Simulation summary

- Ta₄C₃SCl (R3m, #160): r2SCAN magnetic moment 0.00 μB per formula unit
- ZrZnBi₂ (P4/nmm, #129): r²SCAN+rVV10 magnetic moment 0.00 μB per formula unit
- BaRhPuO₆ (P3̄1c, #163): r²SCAN+U magnetic moment 0.00 μB per formula unit
- Nb2Rh2BiSb (P-4m2): HSE06 (remark: another spin order may be lower) magnetic moment 2.00 μB per formula unit
- thortveitite-type indium germanate (C2/m, #12): HSE06 magnetic moment 0.00 μB per formula unit
- SrLaAlZrO₆ (R3, #146): r2SCAN magnetic moment 0.00 μB per formula unit
- MgCr2O4 (I41/amd): PBE magnetic moment 0.00 μB per formula unit
- Y₅Co₅Ga (Cmcm, #63): r2SCAN magnetic moment 0.00 μB per formula unit
- FeCo₂Ir₂ZnGa₂ (P4mm, #99): HISS (remark: another spin order may be lower) magnetic moment 6.93 μB per formula unit
- B2 ZrRu (Pm3̄m, #221): BLYP magnetic moment 0.00 μB per formula unit
- FeNi₆Sb (P4/mmm, #123): LDA (VWN) (remark: other calculations of this phase find no net moment) magnetic moment 5.05 μB per formula unit
- PtAg₂ (Immm, #71): r²SCAN+rVV10 magnetic moment 0.00 μB per formula unit
- In4GaN5 (P21): r²SCAN+rVV10 magnetic moment 0.00 μB per formula unit
- BaMnP₂O₈ (P3̄m1, #164): r2SCAN magnetic moment 0.00 μB per formula unit
- ZrGe₄O₁₀ (P1̄, #2): r2SCAN magnetic moment 0.00 μB per formula unit
- YZrNi2Si2 (P21/m): r2SCAN magnetic moment 0.00 μB per formula unit
- MnHg₂Te₃ (Cm, #8): PBE magnetic moment 0.00 μB per formula unit
- TiCo2Pt (P4/mmm): LDA (VWN) magnetic moment 1.69 μB per formula unit
- erbium arsenide (ErAs) (Fm3̄m, #225): r2SCAN (remark: 4f moments left out) magnetic moment 0.00 μB per formula unit
- CuNH2 (P21/m): r²SCAN+rVV10 magnetic moment 0.00 μB per formula unit
- KV₂Br₅Cl (Cm, #8): LDA (remark: another spin order may be lower) magnetic moment 5.00 μB per formula unit
- V₆Cr₅Ge (Immm, #71): r2SCAN magnetic moment 0.59 μB per formula unit
- TiNb₂GeC₂ (P6₃/mmc, #194): r2SCAN magnetic moment 0.00 μB per formula unit
- barium manganese fluoride (BaMnF₄) (Cmc2₁, #36): vdW-DF3-opt2 (remark: in its own antiferromagnetic order) magnetic moment 0.00 μB per formula unit